Simulation summary

Task: estimate the r2SCAN result for CeMnSi [P4/nmm].
Answer: cell volume V 110.8 Å³, number of atoms in the cell 6 and volume per atom 18.46 Å³

Task: estimate the BEEF-vdW result for AgRuLa2 [P2_1/m].
Answer: cell volume V 219.5 Å³ and number of formula units Z 2

Task: estimate the r2SCAN+D3(BJ)-ATM result for SrYAgSe3 [Cmcm].
Answer: cell volume V 608.1 Å³, number of atoms in the cell 24 and volume per atom 25.34 Å³

Q: What does r2SCAN give for ZnTaZr2 [Pmmm]?
A: The cell volume V (Z = 1) is 77.88 Å³ and the volume per atom is 19.47 Å³.

Task: estimate the r2SCAN result for MnNiS2 [R-3m].
Answer: cell volume V (hexagonal axes, Z = 3) 178.3 Å³

Task: estimate the HSE06 result for Ga4Fe5Mn [P4/mmm] (remark: doubtful: the cell isn't fully relaxed).
Answer: cell volume V 141.1 Å³, number of atoms in the cell 10 and volume per atom 14.11 Å³

Q: What does PET-MAD-S 1.6 (machine-learned potential) give for Al3GaP3As [Cm]?
A: The cell volume V is 336.5 Å³ and the number of formula units Z is 2.

Q: What does r2SCAN give for Au3Pd2Y3 [P-62m]?
A: The cell volume V is 170.0 Å³ and the number of formula units Z is 1.

Q: What does rev-vdW-DF2 give for TiZrGe2 [Amm2]?
A: The cell volume V is 144.0 Å³, the number of formula units Z is 2 and the volume per atom is 18.00 Å³.

Task: estimate the r2SCAN result for IrV3Nb2 [P6_3/mmc].
Answer: cell volume V (12 atoms) 182.4 Å³

Task: estimate the r2SCAN+rVV10 result for La4Bi2N2Se [C2/m].
Answer: cell volume V (Z = 2) 531.4 Å³ and volume per atom 29.52 Å³

Task: estimate the r2SCAN+U result for WYO4 [Cmmm].
Answer: cell volume V 156.8 Å³ and number of atoms in the cell 12

Q: What does PBE give for CsAu [P63/mmc]?
A: The cell volume V (4 atoms) is 204.6 Å³.

Q: What does PET-MAD-S 1.6 (machine-learned potential) give for Sn3Sb2Se6 [P-31m]?
A: The cell volume V (11 atoms) is 316.9 Å³ and the volume per atom is 28.81 Å³.

Q: What does r2SCAN+rVV10 give for Ge3SiTe5 [P31m]?
A: The cell volume V (Z = 6) is 1544 Å³.

Task: estimate the r2SCAN+U+rVV10 result for Mn2KRb3Cl9 [P-3m1].
Answer: cell volume V (Z = 1) 425.1 Å³ and volume per atom 28.34 Å³

Q: What does revPBE give for rock-salt columbium carbide?
A: The cell volume V (8 atoms) is 91.04 Å³ and the volume per atom is 11.38 Å³.

Task: estimate the HSE06 result for TiNi6Pb [P4/mmm].
Answer: cell volume V (Z = 1) 98.32 Å³ and volume per atom 12.29 Å³

Q: What does HSE06 give for GaAlRu4La4 [C2]?
A: The cell volume V is 439.8 Å³ and the number of formula units Z is 2.

Task: estimate the r2SCAN result for Zn4Cu2Sc [I4/mmm].
Answer: cell volume V (14 atoms) 198.9 Å³

Task: estimate the PBEsol result for Mg5NbO6 [C2/m] (remark: doubtful: a missing or small moment may come from starting with too little spin, or none).
Answer: cell volume V 234.8 Å³ and number of formula units Z 2

Task: estimate the r2SCAN+U result for beta-V2O5 [P21/m].
Answer: cell volume V (14 atoms) 163.0 Å³

Q: What does PBE give for Fe4PtNi3 [Cmmm]?
A: The cell volume V is 192.8 Å³ and the number of atoms in the cell is 16.

Task: estimate the LDA result for Ti2CaBaO6 [I-42m].
Answer: cell volume V 232.9 Å³ and number of atoms in the cell 20